Computed values

| Crystal | Symmetry | Case | Functional | Result |
|---|---|---|---|---|
| trigonal lithium strontium orthosilicate (Li2SrSiO4) | P3121, #152 | - | r2SCAN+U ΔSCF, scaled to measurement | E_abs(Ce³⁺, lowest 4f→5d) 3.30 eV; photon energy of Ce(III) 5d-4f luminescence 3.01 eV |
| orthorhombic AgPtAsS2 | Cmc21, #36 | n-type conduction | HSE06 + SOC | absolute Seebeck coefficient S(T = 900 K) at doping level N = 1e+18 cm⁻³ -321 μV K⁻¹; absolute Seebeck coefficient S(T = 900 K) at doping level N = 1e+19 cm⁻³ -448 μV K⁻¹; absolute Seebeck coefficient S(T = 900 K) at doping level N = 1e+20 cm⁻³ -274 μV K⁻¹; absolute Seebeck coefficient S(T = 900 K) at doping level N = 1e+21 cm⁻³ -126 μV K⁻¹ |
| monoclinic DyErY2N4 | P2/m, #10 | - | r²SCAN | ΔHf -2.00 eV atom⁻¹ |
| rhombohedral RbBS2 | R-3c, #167 | - | HSE | theoretical band gap Eg 3.83 eV |